DFT results

Cu2CdSnSeS3 (Cm)
functional: HSE06
cell volume V: 356.9 Å³
number of formula units Z: 2

Cu2FePd3 (P4/mmm)
functional: HSE06
volume of the unit cell: 82.27 Å³
number of atoms in the cell: 6

Ge2O6Tc (Pbcn)
functional: r2SCAN
unit cell volume: 349.9 Å³
number of atoms in the cell: 36

O8P2ScY (I-4m2)
functional: SevenNet-0 (machine-learned potential)
unit cell volume (Z = 2): 278.4 Å³

Ag2Sc (I4/mmm)
functional: SevenNet-l3i5 (machine-learned potential)
unit cell volume (Z = 2): 114.8 Å³

4H-Cu (P6_3/mmc)
functional: r2SCAN
unit cell volume: 45.91 Å³
number of atoms in the cell: 4

Cu2LaPd (R3m)
functional: PBEsol
unit cell volume (hexagonal axes): 224.7 Å³
number of formula units Z: 3
volume per atom: 18.72 Å³

Ba6N6OOsRu (R3)
functional: SevenNet-0 (machine-learned potential)
unit cell volume (hexagonal axes, 45 atoms): 1012 Å³